{"formula": "Cs2InGaSe4", "sg": "C2/m", "xc": "r2SCAN+rVV10", "M_tot [μB per formula unit]": 0.00}
{"formula": "Cs2MgTiTe4", "sg": "C2/c", "xc": "r2SCAN+rVV10", "M_tot [μB per formula unit]": 0.00}
{"formula": "holmia (Ho2O3)", "sg": "P-3m1", "xc": "r2SCAN-L", "remark": "not the ground state", "M_tot [μB per formula unit]": 8.0}
{"formula": "Ca3AsCl3", "sg": "Pm-3m", "xc": "r²SCAN", "M_tot [μB per formula unit]": 0.00}